Formula & Space group & Functional & Result \\
\hline
Na$_3$Sr$_3$GaP$_4$ & P6$_3$mc, no. 186 & r2SCAN+rVV10 & nearest-neighbour Ga–P distance 2.41 angstrom; nearest-neighbour Na–P distance 2.86 angstrom; nearest-neighbour Sr–P distance 3.11 angstrom \\
Bi24V2O41 & P222 & DFT-r2SCAN & elastic constant C$_{44}$ 22.1 GPa; elastic constant C$_{55}$ 21.7 GPa; elastic constant C$_{66}$ 21.1 GPa \\